Q: What does r2SCAN+rVV10 give for RbGeVSe3 (P21/m)?
A: The effective density of valence states at 300 K is 3.4e+19 per cm³, the distance to the next valence band of its spin is 0.50 eV and the distance to the valence top of the other spin is 0.15 eV.

Task: estimate the r2SCAN meta-GGA result for DyGa (Cmcm).
Answer: elastic constant (C11) 116 GPa, elastic constant (C12) 45.7 GPa, elastic constant (C13) 54.1 GPa, elastic constant (C22) 144 GPa, elastic constant (C23) 37.1 GPa and elastic constant (C33) 129 GPa

Q: What does r2SCAN meta-GGA give for Sc2In2P3F3 (C2) (+3% uniaxial strain along [010], other dimensions held)?
A: The electron effective mass is 0.31 electron masses.

Q: What does r2SCAN+U give for NiVAsO6 (P-31c) (remark: has imaginary modes)?
A: The most imaginary phonon frequency is -72 cm-1 and the highest phonon frequency is 748 cm-1.

Q: What does r2SCAN meta-GGA give for Ca4PtAu (P4/mmm)?
A: The interband ε2 (3 eV) is 2.6 and the interband ε2 (5 eV) is 4.3.

Task: estimate the HSE06 hybrid DFT result for a Zn-on-Pd substitution in ZrRhPdAu (Pmmm) (1 in 8) (remark: doubtful: it includes the strain energy of another functional's geometry).
Answer: substitution energy 2.10 eV

Task: estimate the r2SCAN+SOC result for electrons in petedunnite (CaZnSi2O6).
Answer: Seebeck coefficient at 600 K (doping 1e+18 per cm³) -472 μV/K, Seebeck coefficient at 600 K (doping 1e+19 per cm³) -277 μV/K and Seebeck coefficient at 600 K (doping 1e+20 per cm³) -109 μV/K

Q: What does r2SCAN+rVV10 give for the (011) surface of Mg(NH3)2Cl2 (Imma)?
A: The surface energy is 0.20 J/m².

Q: What does optPBE-vdW give for Hf2S (P63/mmc) (-1.2% uniaxial strain along [11-20]) (remark: without LO-TO splitting)?
A: The highest zone-center phonon is 306 cm⁻¹.

Task: estimate the r2SCAN meta-GGA result for YCu3S3 (R-3) (at 300 K).
Answer: cubic forces at classical thermal displacements percent of harmonic 24, four phonon percent of heat carrying phonons scattering 27 and tunnelling percent of conductivity 19

Task: estimate the r2SCAN meta-GGA result for Pd3PtAg2 (P21/m).
Answer: states at Fermi level with spin-orbit coupling 0.94 per eV per atom

Q: What does r2SCAN+SOC give for holes in Ba2BiVO6 (Cmc21) (remark: The holes are so heavy that they may hop rather than move in bands, which the calculation assumes)?
A: The Seebeck coefficient at 600 K (doping 1e+18 per cm³) is 748 μV/K, the Seebeck coefficient at 600 K (doping 1e+19 per cm³) is 549 μV/K, the Seebeck coefficient at 600 K (doping 1e+20 per cm³) is 350 μV/K and the Seebeck coefficient at 600 K (doping 1e+21 per cm³) is 146 μV/K.

Q: What does r2SCAN meta-GGA give for the (001) surface of Mg5SeS4 (I4/mmm) (ending in MgSe over MgS, from the bulk band edges)?
A: The surface ionization energy is 5.82 eV.

Q: What does r2SCAN+U+rVV10 give for Sr3VBr8 (C222)?
A: The energy above hull is 90 meV/atom and the density is 3.60 g/cm³.

Q: What does r2SCAN meta-GGA give for Ta2Be17 (R-3m)?
A: The permittivity at 633 nm (ε1) is 1.9 and the permittivity at 633 nm (ε2) is 18.

Task: estimate the r2SCAN meta-GGA result for Tl2HgSnS4 (I-42m).
Answer: formation energy -0.43 eV per atom

Q: What does r2SCAN meta-GGA give for the (110) surface of ErCu4Al8 (I4/mmm) (top layer half a layer of Al, then 2 Al and 2 Cu and, on the other side, top layer half a layer of Al, then ErCu2)?
A: The mean surface energy is 1.43 J/m² and the mean tensile surface stress averaged over directions is 1.9 N/m.

Q: What does r2SCAN meta-GGA give for (Al2O3)0.491(Na2O)0.227(P2O5)0.1(SiO2)0.182 glass (remark: a learned potential made the glass)?
A: The static dielectric constant is 7.087.

Task: estimate the r2SCAN+rVV10 result for TlYTe4 (P4/nbm).
Answer: formation energy -0.82 eV per atom

Q: What does SevenNet-l3i5+D3(BJ) (machine-learned potential) give for B2PSb (R3m) (+2% uniaxial strain along [11-20])?
A: The lowest optical phonon at the zone centre (negative if imaginary) is 77.46 cm⁻¹.

Q: What does r2SCAN meta-GGA give for SrIrIn2 (Cmcm)?
A: The states at Fermi level with spin-orbit coupling is 0.51 per eV per atom.

Task: estimate the r2SCAN meta-GGA result for HfFe4Zn (F-43m).
Answer: permittivity at 633 nm (ε1) -1.1 and permittivity at 633 nm (ε2) 18

Q: What does r2SCAN meta-GGA give for the (110) surface of AgMnBr3 (C2/m) (11.5 Å film)?
A: The magnetic moment is 1.00 μB per atom.

Q: What does r2SCAN shifted to the HSE06 gap give for Na3PdCr2S6 (C2/m)?
A: The computed onset above band gap is 0.13 eV, the onset of direct absorption at 10 per μm is 1.60 eV and the efficiency of an ideal solar cell 0.5 μm thick by direct absorption is 23.0 %.